Simulation summary

Within PBEsol, monoclinic Bi2RuTiO6 (space group C2/m, No. 12) (at a pressure of 8 GPa) is found to have a computed E_g of 0.0 eV.